DFT results

At the r²SCAN level, Zr₆FeBi₂ (P6̄2m) shows a states at Fermi level with spin-orbit coupling of 0.63 per eV per atom.

According to r²SCAN, Mg₄Au₅Sb (P4/mmm) has a states at Fermi level with spin-orbit coupling of 0.27 per eV per atom.

At the r²SCAN level, RhIrPt₂ (P4/nmm) shows a states at Fermi level with spin-orbit coupling of 1.18 per eV per atom and a cohesive energy with spin-orbit coupling of 5.50 eV/atom.

At the r²SCAN level, YTa₂Ga₄ (I4/mmm) shows a states at Fermi level with spin-orbit coupling of 0.36 per eV per atom.

At the r²SCAN level, La₂Pt₄ZnGe₃ (P4̄m2) shows a states at Fermi level with spin-orbit coupling of 0.49 per eV per atom.

At the r²SCAN level, Hf₅Mn₄Al (P4/mmm) shows a states at Fermi level with spin-orbit coupling of 0.71 per eV per atom and a cohesive energy with spin-orbit coupling of 4.77 eV/atom.

According to r2SCAN+rVV10, Ca₂IrAl (R3m) has a states at Fermi level with spin-orbit coupling of 0.58 per eV per atom and a cohesive energy with spin-orbit coupling of 4.22 eV/atom.

According to r²SCAN, BaSrNi₄Sn₂ (P6̄m2) has a states at Fermi level with spin-orbit coupling of 0.67 per eV per atom.

At the r²SCAN level, Pt₅Cu₆Au (Cmmm) shows a states at Fermi level with spin-orbit coupling of 0.54 per eV per atom.

According to r²SCAN, GdPdSb2 (P4/nmm) has a states at Fermi level with spin-orbit coupling of 0.55 per eV per atom.

At the r²SCAN level, TaNb₂AlB₈ (P6/mmm) shows a states at Fermi level with spin-orbit coupling of 0.25 per eV per atom and a cohesive energy with spin-orbit coupling of 6.67 eV/atom.

According to r2SCAN+rVV10, K3Pu2Cl8 (Cmmm) has a states at Fermi level with spin-orbit coupling of 0.70 per eV per atom.

According to r2SCAN+rVV10, BiTeS (C2/m) has a states at Fermi level with spin-orbit coupling of 0.07 per eV per atom.

At the r²SCAN level, PtCu₆Zn (P4/mmm) shows a states at Fermi level with spin-orbit coupling of 0.29 per eV per atom and a cohesive energy with spin-orbit coupling of 3.86 eV/atom.

At the r²SCAN level, CuNb₂Te₄ (C2/m) shows a states at Fermi level with spin-orbit coupling of 0.50 per eV per atom.

According to r²SCAN, RuRh₂Au (P4/mmm) has a states at Fermi level with spin-orbit coupling of 0.87 per eV per atom.

At the r²SCAN level, MnNi₂Ir (P4/mmm) shows a states at Fermi level with spin-orbit coupling of 0.98 per eV per atom and a cohesive energy with spin-orbit coupling of 4.86 eV/atom.

At the r²SCAN level, PdAu₄Zn₅ (P4/mmm) shows a states at Fermi level with spin-orbit coupling of 0.27 per eV per atom.

At the r²SCAN level, Na3Tl3RuO8 (C2/m) shows a states at Fermi level with spin-orbit coupling of 0.06 per eV per atom.

At the r²SCAN level, Y3RhPd2Sn3 (P-62m) shows a states at Fermi level with spin-orbit coupling of 0.38 per eV per atom.

According to r2SCAN+rVV10, AuNp₂I₈ (P1̄) has a states at Fermi level with spin-orbit coupling of 0.21 per eV per atom.

At the r²SCAN level, Ca₃Au₄Si₂ (C2/m) shows a states at Fermi level with spin-orbit coupling of 0.42 per eV per atom.

According to r²SCAN, Sr₂Ir₃As₄ (Fmmm) has a states at Fermi level with spin-orbit coupling of 0.57 per eV per atom.

At the r²SCAN level, BaAu2In2 (C2/m) shows a states at Fermi level with spin-orbit coupling of 0.50 per eV per atom.

At the r²SCAN level, Hf2CN (P4/mmm) shows a states at Fermi level with spin-orbit coupling of 0.21 per eV per atom and a cohesive energy with spin-orbit coupling of 7.66 eV/atom.

According to r²SCAN, Mg4Pt2GaGe (P-6m2) has a states at Fermi level with spin-orbit coupling of 0.15 per eV per atom.

At the r²SCAN level, HfFe₄Pd (F4̄3m) shows a states at Fermi level with spin-orbit coupling of 0.85 per eV per atom.

According to r²SCAN, TaNbC (P3m1) has a states at Fermi level with spin-orbit coupling of 0.22 per eV per atom and a cohesive energy with spin-orbit coupling of 7.81 eV/atom.

At the r²SCAN level, NbIrAl (P6̄2m) shows a states at Fermi level with spin-orbit coupling of 0.43 per eV per atom and a cohesive energy with spin-orbit coupling of 6.17 eV/atom.

At the r²SCAN level, Li4RhPdTl2 (P-4m2) shows a states at Fermi level with spin-orbit coupling of 0.39 per eV per atom.

At the r²SCAN level, Pd₃AgAu₄ (I4/mmm) shows a states at Fermi level with spin-orbit coupling of 0.35 per eV per atom.

At the r²SCAN level, RuIrPd2 (R3m) shows a states at Fermi level with spin-orbit coupling of 1.17 per eV per atom.